Computed values

Task: estimate the r²SCAN + spin-orbit coupling result for negative charge carriers (e⁻) in BGGSe (BaGa2GeSe6) [No. 1].
Answer: largest ratio of power factor to scattering time at 300 K 14 ×10¹⁰ W/(m K² s), largest ratio of power factor to scattering time at 600 K 25 ×10¹⁰ W/(m K² s) and largest ratio of power factor to scattering time at 900 K 28 ×10¹⁰ W/(m K² s)

Task: estimate the HSE06 + spin-orbit coupling result for p-type carriers in Bi5LaO9 [No. 8].
Answer: largest ratio of power factor to scattering time at 300 K 10 ×10¹⁰ W/(m K² s), largest ratio of power factor to scattering time at 600 K 13 ×10¹⁰ W/(m K² s) and largest ratio of power factor to scattering time at 900 K 14 ×10¹⁰ W/(m K² s)

Task: estimate the HSE06 + spin-orbit coupling result for electrons in Mg2CoH5 [P4/nmm].
Answer: largest ratio of power factor to scattering time at 300 K 7.8 ×10¹⁰ W/(m K² s), largest ratio of power factor to scattering time at 600 K 22 ×10¹⁰ W/(m K² s) and largest ratio of power factor to scattering time at 900 K 40 ×10¹⁰ W/(m K² s)

Task: estimate the r²SCAN + spin-orbit coupling result for holes in TbN [Fm-3m] (remark: The undoped crystal's own electrons and holes change the coefficient by 10 μV/K or more up to 10¹⁹ per cm³ at 600 K and up to 10²⁰ at 900 K, and the second set's often at heavier doping and lower temperature too. Those values, of which some even have their sign reversed, hang on the gap, and on giving electrons and holes the same relaxation time. r2SCAN usually makes a gap too narrow. In the DFT code and without spin-orbit coupling, HSE06 gives these bands a gap of 0.79 eV).
Answer: largest ratio of power factor to scattering time at 300 K 19 ×10¹⁰ W/(m K² s), largest ratio of power factor to scattering time at 600 K 68 ×10¹⁰ W/(m K² s) and largest ratio of power factor to scattering time at 900 K 130 ×10¹⁰ W/(m K² s)

Task: estimate the r²SCAN + spin-orbit coupling result for p-type carriers in Y4Te3S4 [No. 12].
Answer: largest ratio of power factor to scattering time at 300 K 14 ×10¹⁰ W/(m K² s), largest ratio of power factor to scattering time at 600 K 19 ×10¹⁰ W/(m K² s) and largest ratio of power factor to scattering time at 900 K 19 ×10¹⁰ W/(m K² s)

Q: What does r²SCAN + spin-orbit coupling give for negative charge carriers (e⁻) in yttrium nitrate (Y(NO3)3) [No. 14]?
A: The largest ratio of power factor to scattering time at 300 K is 4.6 ×10¹⁰ W/(m K² s), the largest ratio of power factor to scattering time at 600 K is 6.5 ×10¹⁰ W/(m K² s) and the largest ratio of power factor to scattering time at 900 K is 6.6 ×10¹⁰ W/(m K² s).

Task: estimate the r²SCAN + spin-orbit coupling result for negative charge carriers (e⁻) in NaCl-type lanthanum antimonide (remark: The undoped crystal's own electrons and holes change the coefficient by 10 μV/K or more up to 10²⁰ per cm³ at 300 K, up to 10²⁰ at 600 K and up to 10²⁰ at 900 K, and the second set's often at heavier doping and lower temperature too. Those values hang on the overlap, and on giving electrons and holes the same relaxation time. r2SCAN can close a real gap. HSE06 gives these bands no gap).
Answer: largest ratio of power factor to scattering time at 300 K 4.0 ×10¹⁰ W/(m K² s), largest ratio of power factor to scattering time at 600 K 15 ×10¹⁰ W/(m K² s) and largest ratio of power factor to scattering time at 900 K 30 ×10¹⁰ W/(m K² s)

Task: estimate the r²SCAN + spin-orbit coupling result for negative charge carriers (e⁻) in SD-Li2PO2N.
Answer: largest ratio of power factor to scattering time at 300 K 3.2 ×10¹⁰ W/(m K² s), largest ratio of power factor to scattering time at 600 K 12 ×10¹⁰ W/(m K² s) and largest ratio of power factor to scattering time at 900 K 28 ×10¹⁰ W/(m K² s)

Q: What does r²SCAN + spin-orbit coupling give for p-type carriers in Al5AgTe8 [No. 111] (remark: The undoped crystal's own electrons and holes change the coefficient by 10 μV/K or more up to 10¹⁸ per cm³ at 900 K, and the second set's often at heavier doping and lower temperature too. Those values hang on the gap, and on giving electrons and holes the same relaxation time. r2SCAN usually makes a gap too narrow. HSE06 gives these bands a gap of 1.63 eV)?
A: The largest ratio of power factor to scattering time at 300 K is 19 ×10¹⁰ W/(m K² s), the largest ratio of power factor to scattering time at 600 K is 40 ×10¹⁰ W/(m K² s) and the largest ratio of power factor to scattering time at 900 K is 55 ×10¹⁰ W/(m K² s).

Task: estimate the r²SCAN + spin-orbit coupling result for negative charge carriers (e⁻) in strontium tungstate (SrWO4) [No. 125].
Answer: largest ratio of power factor to scattering time at 300 K 4.8 ×10¹⁰ W/(m K² s), largest ratio of power factor to scattering time at 600 K 13 ×10¹⁰ W/(m K² s) and largest ratio of power factor to scattering time at 900 K 21 ×10¹⁰ W/(m K² s)

Task: estimate the r²SCAN + spin-orbit coupling result for p-type carriers in Bi2SrO4 [No. 166].
Answer: largest ratio of power factor to scattering time at 300 K 19 ×10¹⁰ W/(m K² s), largest ratio of power factor to scattering time at 600 K 35 ×10¹⁰ W/(m K² s) and largest ratio of power factor to scattering time at 900 K 43 ×10¹⁰ W/(m K² s)

Task: estimate the r²SCAN + spin-orbit coupling result for negative charge carriers (e⁻) in ordered GaSb0.75As0.25 [No. 121] (remark: The undoped crystal's own electrons and holes change the coefficient by 10 μV/K or more up to 10¹⁸ per cm³ at 600 K and up to 10¹⁹ at 900 K, and the second set's often at heavier doping and lower temperature too. Those values hang on the gap, and on giving electrons and holes the same relaxation time. r2SCAN usually makes a gap too narrow. HSE06 gives these bands a gap of 0.73 eV).
Answer: peak thermoelectric power factor per relaxation time at 300 K for a thermopower magnitude of 100 μV/K or more 3.9 ×10¹⁰ W/(m K² s), peak thermoelectric power factor per relaxation time at 600 K for a thermopower magnitude of 100 μV/K or more 17 ×10¹⁰ W/(m K² s) and peak thermoelectric power factor per relaxation time at 900 K for a thermopower magnitude of 100 μV/K or more 49 ×10¹⁰ W/(m K² s)

Task: estimate the r²SCAN + spin-orbit coupling result for p-type carriers in half-Heusler SnRhTa (remark: The undoped crystal's own electrons and holes change the coefficient by 10 μV/K or more up to 10¹⁸ per cm³ at 900 K, and the second set's often at heavier doping and lower temperature too. Those values hang on the gap, and on giving electrons and holes the same relaxation time. HSE06 gives these bands a gap of 1.45 eV).
Answer: largest ratio of power factor to scattering time at 300 K 41 ×10¹⁰ W/(m K² s), largest ratio of power factor to scattering time at 600 K 110 ×10¹⁰ W/(m K² s) and largest ratio of power factor to scattering time at 900 K 140 ×10¹⁰ W/(m K² s)

Q: What does r²SCAN + spin-orbit coupling give for p-type carriers in SnTiY2O7 [No. 74]?
A: The largest ratio of power factor to scattering time at 300 K is 24 ×10¹⁰ W/(m K² s), the largest ratio of power factor to scattering time at 600 K is 42 ×10¹⁰ W/(m K² s) and the largest ratio of power factor to scattering time at 900 K is 48 ×10¹⁰ W/(m K² s).

Q: What does r²SCAN + spin-orbit coupling give for holes in SeS2 [C2]?
A: The largest ratio of power factor to scattering time at 300 K is 12 ×10¹⁰ W/(m K² s), the largest ratio of power factor to scattering time at 600 K is 33 ×10¹⁰ W/(m K² s) and the largest ratio of power factor to scattering time at 900 K is 53 ×10¹⁰ W/(m K² s).

Q: What does HSE06 + spin-orbit coupling give for negative charge carriers (e⁻) in GaIn2BiS6 [No. 11]?
A: The largest ratio of power factor to scattering time at 300 K is 5.6 ×10¹⁰ W/(m K² s), the largest ratio of power factor to scattering time at 600 K is 11 ×10¹⁰ W/(m K² s) and the largest ratio of power factor to scattering time at 900 K is 17 ×10¹⁰ W/(m K² s).

Task: estimate the r²SCAN + spin-orbit coupling result for negative charge carriers (e⁻) in WMg2CaN4 [No. 31].
Answer: largest ratio of power factor to scattering time at 300 K 15 ×10¹⁰ W/(m K² s), largest ratio of power factor to scattering time at 600 K 31 ×10¹⁰ W/(m K² s) and largest ratio of power factor to scattering time at 900 K 37 ×10¹⁰ W/(m K² s)

Task: estimate the r²SCAN + spin-orbit coupling result for p-type carriers in CsAuNH3 [No. 15] (remark: The undoped crystal's own electrons and holes change the coefficient by 10 μV/K or more up to 10¹⁸ per cm³ at 900 K, and the second set's often at heavier doping and lower temperature too. Those values hang on the gap, and on giving electrons and holes the same relaxation time. r2SCAN usually makes a gap too narrow. HSE06 gives these bands a gap of 1.08 eV).
Answer: largest ratio of power factor to scattering time at 300 K 7.0 ×10¹⁰ W/(m K² s), largest ratio of power factor to scattering time at 600 K 13 ×10¹⁰ W/(m K² s) and largest ratio of power factor to scattering time at 900 K 18 ×10¹⁰ W/(m K² s)

Task: estimate the HSE06 + spin-orbit coupling result for negative charge carriers (e⁻) in MgLa2O4 [No. 64].
Answer: largest ratio of power factor to scattering time at 300 K 4.6 ×10¹⁰ W/(m K² s), largest ratio of power factor to scattering time at 600 K 12 ×10¹⁰ W/(m K² s) and largest ratio of power factor to scattering time at 900 K 22 ×10¹⁰ W/(m K² s)

Q: What does HSE06 + spin-orbit coupling give for p-type carriers in CuAu-I ordered In0.5Ga0.5As?
A: The largest ratio of power factor to scattering time at 300 K is 6.2 ×10¹⁰ W/(m K² s), the largest ratio of power factor to scattering time at 600 K is 24 ×10¹⁰ W/(m K² s) and the largest ratio of power factor to scattering time at 900 K is 50 ×10¹⁰ W/(m K² s).

Q: What does HSE06 + spin-orbit coupling give for p-type carriers in ZnSr2Te2F2 [No. 115]?
A: The largest ratio of power factor to scattering time at 300 K is 27 ×10¹⁰ W/(m K² s), the largest ratio of power factor to scattering time at 600 K is 49 ×10¹⁰ W/(m K² s) and the largest ratio of power factor to scattering time at 900 K is 65 ×10¹⁰ W/(m K² s).

Task: estimate the HSE06 + spin-orbit coupling result for negative charge carriers (e⁻) in tin monosulfide (SnS) [No. 36].
Answer: largest ratio of power factor to scattering time at 300 K 15 ×10¹⁰ W/(m K² s), largest ratio of power factor to scattering time at 600 K 54 ×10¹⁰ W/(m K² s) and largest ratio of power factor to scattering time at 900 K 100 ×10¹⁰ W/(m K² s)

Q: What does r²SCAN + spin-orbit coupling give for electrons in SrBi2Ta2O9 [Aea2]?
A: The largest ratio of power factor to scattering time at 300 K is 6.3 ×10¹⁰ W/(m K² s), the largest ratio of power factor to scattering time at 600 K is 19 ×10¹⁰ W/(m K² s) and the largest ratio of power factor to scattering time at 900 K is 34 ×10¹⁰ W/(m K² s).

Task: estimate the r²SCAN + spin-orbit coupling result for negative charge carriers (e⁻) in Sn2ZnMgAs4 [No. 82] (remark: The undoped crystal's own electrons and holes change the coefficient by 10 μV/K or more up to 10¹⁸ per cm³ at 900 K, and the second set's often at heavier doping and lower temperature too. Those values hang on the gap, and on giving electrons and holes the same relaxation time. r2SCAN usually makes a gap too narrow. HSE06 gives these bands a gap of 0.93 eV).
Answer: peak thermoelectric power factor per relaxation time at 300 K for a thermopower magnitude of 100 μV/K or more 0.88 ×10¹⁰ W/(m K² s) and peak thermoelectric power factor per relaxation time at 600 K for a thermopower magnitude of 100 μV/K or more 3.3 ×10¹⁰ W/(m K² s)